First-principles data

We ran SCAN+rVV10 on Mg4IrPtAl2 [P-6m2] (+1% (0001) biaxial strain) and found that its average DOS within approximately ±0.2 eV of the Fermi level is 0.456 states/eV per atom and its average in-plane normal stress (+ tensile, − compressive) is 2.259 GPa. We ran DFT-HSE06 on Sr2BiAlO6 [Fm-3m] and found that its theoretical direct gap Eg^dir is 1.89 eV, its theoretical band gap with SOC is 1.93 eV and its theoretical minimum direct band gap with spin-orbit coupling is 1.93 eV. When Cs2AsCl5 [I4mm] is calculated with DFT-PBEsol, the lowest optical-branch frequency at the BZ center (negative for an imaginary mode) is 35.48 1/cm, the mean clamped-ion dielectric constant is 2.996, the zero-frequency electronic refractive index (directional average) is 1.731 and the optical anisotropy Δn (ne − no) is -0.138. We ran HSE06+BSE on CdPbF6 [R-3] and found that its ground-state direct-exciton binding energy is 1.350 eV, its lowest dipole-allowed exciton energy is 3.444 eV and its real part of the complex refractive index at 589 nm with excitonic effects is 1.714. When the 151Eu Mössbauer spectrum of La2EuGe2S8 [Cc] is calculated with r2SCAN+rVV10, the Eu Mössbauer shift δ (w.r.t. EuF3) is -12.8 mm/s, the eQV_zz(Eu) is -13.87 mm/s, the principal EFG component Vzz at the Eu site is -11.0 ×10²¹ V/m² and the EFG asymmetry (Eu) is 0.47. We ran DFT-HSE06 on NiNb2O6 (nickel(II) niobate) [C2/m] and found that its largest magnitude of the magnetisation integrated over one Ni-centred atomic sphere is 1.71 Bohr magnetons. When H in an interstitial position (H_i) in Al2AsP [P-4m2] is calculated with DD-RSH-CAM, the transition level (-/+) above Ev is 1.36 eV and the transition level (-/+) below Ec is 0.76 eV. When BaPd2AsP [I4/mmm] is calculated with DFT-r2SCAN, the principal EFG component Vzz at the Ba site is -2.99 ×10²¹ V/m², the EFG asymmetry (Ba) is 0.00, the magnitude of e²qQ/h at the Ba site is 17.0 MHz, the highest pure quadrupole resonance frequency of barium is 8.52 MHz, the principal EFG component Vzz at the As site is 12.6 ×10²¹ V/m² and the EFG asymmetry (As) is 0.00. When Se on Cd's site in CdZn7Se8 [F-43m] (in the growth that favours it most) is calculated with r2SCAN with HSE06 band edges (remark: further charges may be stable), the ΔEf(q = +2) with the Fermi energy at the VBM is 0.51 eV, the ΔEf(q = +1) with the Fermi energy at the VBM is 0.84 eV, the ΔEf(q = 0) with the Fermi energy at the VBM is 1.60 eV, the ΔEf(q = -1) with the Fermi energy at the VBM is 3.46 eV and the ΔEf(q = -2) with the Fermi energy at the VBM is 5.29 eV. We ran DFT-r2SCAN on Bi2CrO6 [Aea2] and found that its average volume per atom is 13.8 Å³/atom. When LaIrIn [Pnma] is calculated with DFT-r2SCAN, the imaginary part of the dielectric constant due to interband transitions at 0.5 eV is 47, the imaginary part of the dielectric constant due to interband transitions at 0.75 eV is 38, the imaginary part of the dielectric constant due to interband transitions at 1 eV is 32, the imaginary part of the dielectric constant due to interband transitions at 1.25 eV is 30, the imaginary part of the dielectric constant due to interband transitions at 1.5 eV is 26 and the imaginary part of the dielectric constant due to interband transitions at 2 eV is 19. When a self-trapped electron in Li3NbO4 [P2/c] is calculated with DFT-r2SCAN, the self-trapping energy is 0.81 eV, the energy level below the conduction band minimum is 2.11 eV, the lattice deformation energy is 1.30 eV and the barrier height for site-to-site hopping is 0.16 eV.